We ran r²SCAN on BaSnP2O8 (No. 147) (at 600 K) and found that its wavenumber below which modes carry 50% of the heat in a polycrystal with 100 nm grains is 68 1/cm and its wavenumber below which modes carry 90% of the heat in a polycrystal with 100 nm grains is 375 1/cm. We ran r2SCAN+rVV10 on SnCoSe3 (No. 11) and found that its ε1 at 633 nm is 8.5 and its imaginary dielectric function ε2(633 nm) is 20. We ran HSE06 on a (100) slab of AgMgBa (No. 139) (4.7 Å film) and found that its density of states within about 0.2 eV of the Fermi energy is 0.546 states/eV per atom. We ran r²SCAN on Mo2Ti2HfN5 (No. 166) and found that its density of states within about 0.2 eV of the Fermi energy is 0.506 states/eV per atom. When a (100) slab of Al2ZnSc2 (No. 127) (13.1 Å film) is calculated with GGA-PBEsol, the density of states within about 0.2 eV of the Fermi energy is 0.803 states/eV per atom. We ran GGA-PBEsol on YLaH4 (No. 123) (1 + 1 superlattice) and found that its elastic Debye temperature θD is 419.8 K. We ran r2SCAN+SOC on n-type conduction in GaInMgF6 (No. 149) and found that its absolute Seebeck coefficient S(T = 300 K) at doping level N = 1e+18 cm⁻³ is -588 uV/K, its absolute Seebeck coefficient S(T = 300 K) at doping level N = 1e+19 cm⁻³ is -391 uV/K, its absolute Seebeck coefficient S(T = 300 K) at doping level N = 1e+20 cm⁻³ is -201 uV/K and its absolute Seebeck coefficient S(T = 300 K) at doping level N = 1e+21 cm⁻³ is -62 uV/K. We ran r2SCAN+rVV10 on CaSrAs2 (No. 189) and found that its mean Sr on-site force constant is 84 N/m, its mean Ca on-site force constant is 75 N/m and its mean As on-site force constant is 97 N/m. When LaNiSi3 (Cmmm) is calculated with r²SCAN, the ħω_p is 3.62 eV, the rms electron group velocity at EF is 5.78 ×10⁵ m/s, the figure of merit ρ0λ is 23.1 ×10⁻¹⁶ Ω m², the lowest free-carrier plasma energy is 2.32 eV, the maximum Drude plasma frequency is 4.34 eV and the ρλ along the most favorable axis is 16.2 ×10⁻¹⁶ Ω m². When CaLaMnFeO6 (Pc) is calculated with r2SCAN+U, the net spin moment is 0.8 μB/atom. We ran r²SCAN on Sn2Au4CaBa (No. 166) and found that its absorption cross section per unit volume of a small sphere in water from 400 to 700 nm is 24 μm²/μm³ and its absorption cross section per unit volume of a small sphere in water from 700 to 1350 nm is 3.8 μm²/μm³. When Li3AlB2O6 (No. 2) is calculated with r²SCAN, the convex hull distance ΔE_hull is 16 meV atom⁻¹, the cohesive energy (E_coh) is 5.83 eV atom⁻¹ and the mass density is 2.41 g/cm³. In experiments on it, the density is 2.388 g/cm³ (calculated from X-ray cell, X-ray diffraction). We ran HSE06+SOC on free holes in Ca5Te4S (No. 71) and found that its absolute Seebeck coefficient S(T = 300 K) at doping level N = 1e+18 cm⁻³ is 379 uV/K, its absolute Seebeck coefficient S(T = 300 K) at doping level N = 1e+19 cm⁻³ is 193 uV/K, its absolute Seebeck coefficient S(T = 300 K) at doping level N = 1e+20 cm⁻³ is 70 uV/K and its absolute Seebeck coefficient S(T = 300 K) at doping level N = 1e+21 cm⁻³ is 22 uV/K. When SrAgSF (P4/nmm) is calculated with HSE06, the net spin moment is 0.0 μB/atom. When CdCu2GeTeS3 (No. 8) is calculated with r²SCAN, the stiffness matrix element C46 is -1.0 GPa. We ran r²SCAN on LiInMo2O8 (lithium indium molybdate) (No. 15) and found that its electron effective mass m* is 3.90 m0. When Pb2TiO7Se2ClF (No. 4) is calculated with r²SCAN, the maximum longitudinal piezoelectric modulus e is 1.74 C/m², the maximum longitudinal piezoelectric coefficient d33* is 17.7 pC/N, the highest shear-mode piezoelectric charge coefficient is 22.9 pC/N, the hydrostatic piezoelectric strain coefficient (magnitude) is 16.0 pC/N, the maximum g33 over all directions is 40.3 mV m/N and the maximum thickness-mode electromechanical coupling coefficient k_t² is 6.7 %. When a (112) slab of InCu6Ge (No. 123) is calculated with r²SCAN, the γ_surf is 1.0 J/m^2. When IrRh5S8 (No. 216) is calculated with r²SCAN, the reflectance at 450 nm is 47 %, the reflectance at 550 nm is 48 %, the reflectance at 633 nm is 49 % and the reflectance at 650 nm is 48 %. We ran r²SCAN on GeNb2O6 (R3) and found that its electron effective mass mn* (density of states) is 14 m0, its effective DOS Nc (T = 300 K) is 1.3e+21 cm^-3, its ΔE to next CB is 0.40 eV, its effective hole mass is 8.7 m0, its density of states effective mass of holes is 8.8 m0 and its effective density of states in the valence band at 300 K is 6.5e+20 cm^-3. When carbon at the phosphorus position (C_P) in Sn2Ag3Ge3P6 (No. 217) is calculated with r2SCAN with HSE06 band edges, the E(0/-1) - E_VBM is 0.02 eV and the E_CBM - E(0/-1) is 0.48 eV. When C2Cl4N3P (Cmcm) is calculated with r2SCAN+D3(BJ)-ATM, the cell volume per atom is 20 Å^3/atom. We ran LAK on ScCl3 (scandium chloride) (No. 148) and found that its formation energy per atom is -2.5 eV atom⁻¹. In experiments on ScCl3 (R-3), the formation enthalpy is -925.1 kJ/mol (298 K). When Ni3Ho2B6 (No. 65) is calculated with r²SCAN, the modulus of elasticity in shear is 150 GPa, the Young modulus is 360 GPa, the Poisson ratio (ν) is 0.20, the mass density is 8.34 g/cm³, the bulk modulus under hydrostatic loading is 200 GPa and the universal anisotropy index A^U is 0.07. When Na4CaFe3P4O16 (No. 10) is calculated with r2SCAN+U, the cell volume per atom is 11 Å^3/atom. When a (102) slab of CuPrAs2 (No. 129) is calculated with RPBE, the hydrogen adsorption energy calculated with the RPBE functional is -0.03 eV. We ran r²SCAN on WInLaO6 (No. 163) (remark: without LO-TO splitting) and found that its highest optical phonon frequency at Γ is 790 1/cm. When Cd2AuAg3O8 (No. 2) is calculated with r²SCAN (remark: doubtful), the directionally averaged hole effective mass (harmonic mean) is 3.911 m0. When V2PuHgO8 (No. 12) is calculated with r²SCAN, the plutonium site moment is 3.53 Bohr magnetons and the vanadium site moment is 0.03 Bohr magnetons. When Sn2CdMgP2As2 (No. 1) (+1.5% uniaxial strain along [100]) is calculated with GGA-PBEsol, the cell volume per atom is 26 Å^3/atom. When PbGe3 (I-42d) (on the lattice of SnGe3) is calculated with GGA-PBEsol, the density of states within about 0.2 eV of the Fermi energy is 0.069 states/eV per atom. When Zn11CuMg (No. 12) is calculated with r²SCAN, the reflectance at 450 nm is 79 %, the reflectance at 550 nm is 77 %, the reflectance at 633 nm is 77 % and the reflectance at 650 nm is 77 %.